Computed values

With r²SCAN, we obtain for the 3d core orbital of ruthenium in Bi2Ru2O7 (Fd-3m, no. 227) (reference: ruthenium, in space group 194) a Fermi-level-referenced binding energy (BE) of 280.42 eV, a binding energy shift ΔEB of 0.42 eV, an initial-state term of the binding energy shift ΔEB of 0.83 eV and a BE shift due to core-hole screening of -0.40 eV.
Calculations on the 4f core orbital of tungsten in ω-WB2 (reference: tungsten, in space group 229) with r²SCAN yield a Fermi-level-referenced binding energy (BE) of 31.76 eV, a binding energy shift ΔEB of 0.36 eV, an initial-state term of the binding energy shift ΔEB of 0.48 eV and a BE shift due to core-hole screening of -0.12 eV.
With r²SCAN, we obtain for the 3d core orbital of ruthenium in WRu7 (P-6m2, no. 187) (reference: ruthenium, in space group 194) a Fermi-level-referenced binding energy (BE) of 279.80 eV, a binding energy shift ΔEB of -0.20 eV, an initial-state term of the binding energy shift ΔEB of -0.25 eV and a BE shift due to core-hole screening of 0.05 eV.
With HSE, we obtain for the 3d5/2 core orbital of molybdenum in A15 Mo3Al (Pm-3n, no. 223) a Fermi-level-referenced binding energy (BE) of 226.56 eV.